First-principles data

| Crystal | Symmetry | Method | Remark | Result |
|---|---|---|---|---|
| Nb4Al2C | Fd-3m | r2SCAN meta-GGA | - | principal EFG component V_zz at the Al site 1.02 ×10²¹ V/m²; EFG asymmetry (Al) 0.00; magnitude of the Al quadrupole coupling constant 3.62 MHz; frequency of the uppermost Al NQR line 1.09 MHz; principal EFG component V_zz at the C site -0.47 ×10²¹ V/m²; EFG asymmetry (C) 0.00 |
| Fe2Ga2Ir2TiZr | I222 | MS2 | doubtful: it includes the strain energy of another functional's geometry | ΔE relative to the P-4m2 ordered structure (100% unlike pairs) 103.3 meV atom⁻¹ |